DFT results

With DFT-r2SCAN, we obtain for MnPd₂Si (Cmcm, No. 63) an Im ε_inter at ħω = 0.5 eV of 27, an Im ε_inter at ħω = 0.75 eV of 29, an Im ε_inter at ħω = 1 eV of 25, an Im ε_inter at ħω = 1.25 eV of 24, an Im ε_inter at ħω = 1.5 eV of 20 and an Im ε_inter at ħω = 2 eV of 18.
With DFT-r2SCAN, we obtain for Sn₂PdIrSr (P4/nmm, No. 129) an Im ε_inter at ħω = 3 eV of 7.9 and an Im ε_inter at ħω = 5 eV of 6.1.
Calculations on Zn₉Rh₂Ca₃ (Immm, No. 71) with DFT-r2SCAN yield an Im ε_inter at ħω = 0.5 eV of 112, an Im ε_inter at ħω = 0.75 eV of 66, an Im ε_inter at ħω = 1 eV of 44, an Im ε_inter at ħω = 1.25 eV of 26, an Im ε_inter at ħω = 1.5 eV of 20 and an Im ε_inter at ħω = 2 eV of 15.
Calculations on Pd₂SrAsH (Cmcm, No. 63) with DFT-r2SCAN yield an Im ε_inter at ħω = 0.5 eV of 25, an Im ε_inter at ħω = 0.75 eV of 17, an Im ε_inter at ħω = 1 eV of 19, an Im ε_inter at ħω = 1.25 eV of 12, an Im ε_inter at ħω = 1.5 eV of 8.6 and an Im ε_inter at ħω = 2 eV of 8.4.
With DFT-r2SCAN, we obtain for Hf2Pd3Hg (P4mm) an Im ε_inter at ħω = 0.5 eV of 42, an Im ε_inter at ħω = 0.75 eV of 14, an Im ε_inter at ħω = 1 eV of 14, an Im ε_inter at ħω = 1.25 eV of 16, an Im ε_inter at ħω = 1.5 eV of 13 and an Im ε_inter at ħω = 2 eV of 13.
Calculations on CuPdY (C2/m, No. 12) with DFT-r2SCAN yield an Im ε_inter at ħω = 0.5 eV of 53, an Im ε_inter at ħω = 0.75 eV of 41, an Im ε_inter at ħω = 1 eV of 31, an Im ε_inter at ħω = 1.25 eV of 26, an Im ε_inter at ħω = 1.5 eV of 20 and an Im ε_inter at ħω = 2 eV of 15.
Calculations on Th₄Sb₃N₄ (Amm2, No. 38) with DFT-r2SCAN yield an Im ε_inter at ħω = 3 eV of 7.7 and an Im ε_inter at ħω = 5 eV of 10.
Calculations on Ga₂Co₃Ca (P6/mmm, No. 191) with DFT-r2SCAN yield an Im ε_inter at ħω = 3 eV of 12 and an Im ε_inter at ħω = 5 eV of 7.2.
Calculations on Fe5IrSi2 (P-4m2) with DFT-r2SCAN yield an Im ε_inter at ħω = 0.5 eV of 57, an Im ε_inter at ħω = 0.75 eV of 23, an Im ε_inter at ħω = 1 eV of 19, an Im ε_inter at ħω = 1.25 eV of 20, an Im ε_inter at ħω = 1.5 eV of 20 and an Im ε_inter at ħω = 2 eV of 25.
Calculations on Hf₂Si (I4/mcm, No. 140) with DFT-r2SCAN yield an Im ε_inter at ħω = 3 eV of 17 and an Im ε_inter at ħω = 5 eV of 8.4.
With DFT-r2SCAN, we obtain for LaZr2Si4 (Immm) an Im ε_inter at ħω = 0.5 eV of 61, an Im ε_inter at ħω = 0.75 eV of 42, an Im ε_inter at ħω = 1 eV of 32, an Im ε_inter at ħω = 1.25 eV of 27, an Im ε_inter at ħω = 1.5 eV of 28 and an Im ε_inter at ħω = 2 eV of 23.
Calculations on Nb₄KO₅F (P4/mmm, No. 123) with DFT-r2SCAN yield an Im ε_inter at ħω = 3 eV of 7.2 and an Im ε_inter at ħω = 5 eV of 4.1.